Simulation summary

crystal  space group  case  measured  functional  remark  result
tetragonal CsFeF4  P4/nmm, tetragonal  Ra substitutional on Cs (site 2 of 2), substitution level 1/4  -  SCAN  not the ground state  total spin moment ms of the cell 19 μ_B; largest on-site spin moment 4.180 μ_B
tetragonal Ni9ZnAs2  I4/mmm, tetragonal  -  -  r2SCAN + SOC  -  magnetocrystalline anisotropy constant 0.32 MJ/m³; E_MAE 0.053 meV per magnetic atom
film of a-Dy0.8Zn0.2O1.4 on InP  -  -  -  r2SCAN with hybrid band edges  a learned potential made the glass; this method failed its lab check; 4f levels left out  conduction-band edge of Dy0.8Zn0.2O1.4 above that of InP 1.962 eV; valence-band edge of InP above that of Dy0.8Zn0.2O1.4 1.799 eV
orthorhombic SrCuScS3  Cmcm, orthorhombic  conduction electrons  -  r2SCAN + SOC  The undoped crystal's own electrons and holes change the coefficient by 10 μV/K or more up to 10¹⁸ per cm³ at 900 K, and the second set's often at heavier doping and lower temperature too. Those values hang on the gap, and on giving electrons and holes the same relaxation time. r2SCAN usually makes a gap too narrow  thermopower at 900 K for a doping level of 1e+18 cm⁻³ -622 uV/K; thermopower at 900 K for a doping level of 1e+19 cm⁻³ -437 uV/K; thermopower at 900 K for a doping level of 1e+20 cm⁻³ -246 uV/K; thermopower at 900 K for a doping level of 1e+21 cm⁻³ -96 uV/K
tetragonal RuSn2  I4/mcm, tetragonal  -  -  RPA@r2SCAN  -  ΔEf -0.20 eV atom⁻¹
I-type YbIr2Si2  -  -  -  r2SCAN  -  Yb 5d orbital occupancy per atom 2.0; band center ε_5d − EF of occupied Yb states -4.37 eV; Yb 4f orbital occupancy per atom 13.6; band center ε_4f − EF of occupied Yb states -0.53 eV; Ir 5d orbital occupancy per atom 8.1; band center ε_5d − EF of occupied Ir states -3.75 eV
WRhPd  Cmcm  -  -  r2SCAN  -  W 5d orbital occupancy per atom 4.8; band center ε_5d − EF of occupied W states -3.00 eV; Rh 4d orbital occupancy per atom 8.2; band center ε_4d − EF of occupied Rh states -3.18 eV; Pd 4d orbital occupancy per atom 9.2; band center ε_4d − EF of occupied Pd states -3.64 eV
Dy2Ni2In  Cmmm  -  -  r2SCAN  -  bare intraband plasma frequency ħω_p 4.43 eV; minimum unscreened plasma energy over polarizations 2.75 eV; energy of the lowest-lying plasmon 12.69 eV; plasmonic quality factor −ε1/ε2 at 633 nm 0.38; solar absorptivity of the opaque material 40 %; visible light transmittance of a 10 nm film 30 %
amorphous Hf0.45Ta0.26Zr0.16La0.13O2.065  -  -  -  r2SCAN+rVV10  a learned potential made the glass  material density 8.056 g/cm³; Young's modulus of elasticity 123.715 GPa; mean cation coordination number 6.379; bond length (mean) 2.144 Å; formation energy per atom (E_form) -3.542 eV atom⁻¹
triclinic SeS (selenium monosulfide)  P1, triclinic  at a temperature of 300 K  -  r2SCAN+rVV10  -  a-axis phonon thermal conductivity κph 0.60 W m-1 K-1; phonon thermal conductivity along b 0.51 W m-1 K-1; κL along c 2.3 W m-1 K-1
orthorhombic Mg2PdBi  Pmma, orthorhombic  -  -  r2SCAN  -  Bi quadrupolar coupling constant CQ (absolute value) 359 MHz; highest nuclear quadrupole resonance frequency of bismuth 55.0 MHz
L12 MnPt3  Pm-3m  -  ordered moment 3.64 μB (Cu3Au type, for Mn, ordered state), saturation magnetisation 0.5 T (AuCu3 type, 293 K)  r2SCAN  -  highest magnetic moment on any atom 4.06 μ_B; saturation magnetization 0.89 T; abs((N_↑ − N_↓)/(N_↑ + N_↓)) at EF 22 %; lowest energy among non-FM spin configurations, referenced to FM 29 meV per magnetic atom
MoRu2Cu  I4/mmm  -  -  LDA  -  computed band gap 0.00 eV
cubic V6InSn  Pm-3, cubic  -  -  r2SCAN  -  modulus of rigidity (G) 63 GPa; Young's modulus of elasticity 160 GPa
triclinic C16H24Mn2N2O10  P-1, triclinic  -  -  r2SCAN + SOC  -  magnetocrystalline anisotropy constant 0.0052 MJ/m³; E_MAE 0.0077 meV per magnetic atom
tetragonal KNaLaBiO5  P4/nmm, tetragonal  -  -  r2SCAN  -  ΔEf -2.05 eV atom⁻¹